Q: What does r²SCAN+rVV10 give for Ni₂Si(100) (Pnma) grown on CuGaSe₂(101) (I4̄2d) (remark: this method failed a lab check: work of separation)?
A: The work of separation is 1.65 J m-2.

Task: estimate the r²SCAN+rVV10 result for a film of Pb(111) on Ti-ended Ti₂AlC(0001).
Answer: work of separation 2.76 J m-2, W_adh (upper limit 2 × metal surface energy) 0.93 J m-2, Young–Dupré contact angle 0 ° and interfacial distance 2.47 angstrom

Q: What does r²SCAN+rVV10 give for Nb₂O₅(100) (C2/c) grown on AlGaN₂(100) (Pmc2₁) [wurtzite (11-20)]?
A: The work of separation is 2.69 J m-2, the minimum atom–atom distance between film and substrate is 1.82 angstrom and the interface dipole potential is 1.01 eV.

Q: What does r²SCAN+rVV10 give for Pmmn Ag3Sn(100) on Pnma CoB(001)?
A: The work of separation is 2.72 J m-2, the minimum atom–atom distance between film and substrate is 2.49 angstrom and the contact potential difference (CPD) is -0.35 eV.

Task: estimate the r²SCAN+rVV10 result for YSi₂(101̄0) (P6/mmm) grown on Ag₂SO₄(111) (Fddd), fit 2 (remark: this method failed a lab check: work of separation).
Answer: work of separation 1.35 J m-2

Task: estimate the r²SCAN+rVV10 result for P-3m1 La2O3(0001) on Pa-3 SrN2O6(111).
Answer: work of separation 0.662 J m-2, minimum atom–atom distance between film and substrate 2.48 angstrom and interface dipole potential -1.85 eV

Q: What does r²SCAN+rVV10 give for R-3m Bi2Te3(0001) on P4/nmm BiOI(001)?
A: The work of separation is 0.234 J m-2, the minimum atom–atom distance between film and substrate is 3.93 angstrom and the interface dipole potential is 0.0644 eV.

Task: estimate the r²SCAN+rVV10 result for CdS(101̄0) (P6₃mc) grown on SnSe(100) (Pnma).
Answer: work of separation 0.423 J m-2, minimum atom–atom distance between film and substrate 2.76 angstrom and interface dipole potential 0.712 eV

Q: What does r²SCAN+rVV10 give for Li(100) (Im3̄m) grown on PdTe₂(0001) (P3̄m1)?
A: The work of separation is 1.88 J m-2, the minimum atom–atom distance between film and substrate is 2.47 angstrom and the contact potential difference (CPD) is -1.81 eV.

Task: estimate the r²SCAN+rVV10 result for AgInS₂(110) (I4̄2d) grown on CdSnP₂(110) (I4̄2d).
Answer: work of separation 1.38 J m-2, minimum atom–atom distance between film and substrate 2.44 angstrom and interface dipole potential 0.299 eV

Q: What does r²SCAN+rVV10 give for GaS(0001) (P6₃/mmc) grown on CaMg₂N₂(0001) (P3̄m1)?
A: The work of separation is 0.50 J m-2, the minimum atom–atom distance between film and substrate is 2.73 angstrom and the interface dipole potential is 0.63 eV.

Q: What does r²SCAN+rVV10 give for NdCd(100) (Pm3̄m) grown on ZnO(112̄0) (P6₃mc) (remark: this method failed a lab check: work of separation)?
A: The work of separation is 2.96 J m-2.

Task: estimate the r²SCAN+rVV10 result for Pmc21 ScAlN2(010) [wurtzite (10-10)] on I23 Bi12SiO20(100), fit 2.
Answer: work of separation 1.78 J m-2 and minimum atom–atom distance between film and substrate 1.98 angstrom

Q: What does r²SCAN+rVV10 give for a film of Ag(111) on B-ended MoB₂(0001)?
A: The work of separation is 2.35 J m-2, the W_adh (upper limit 2 × metal surface energy) is 2.35 J m-2, the Young–Dupré contact angle is 26 ° and the interfacial distance is 2.21 angstrom.

Task: estimate the r²SCAN+rVV10 result for a film of Cu₃Au(111) on RuO₂(110).
Answer: work of separation 1.71 J m-2, W_adh (upper limit 2 × metal surface energy) 1.71 J m-2, Young–Dupré contact angle 87 ° and interfacial distance 1.40 angstrom

Q: What does r²SCAN+rVV10 give for Ca(111) (Fm3̄m) grown on HfSiO₄(101) (I4₁/amd), fit 3 (remark: this method failed a lab check: work of separation)?
A: The work of separation is 1.56 J m-2.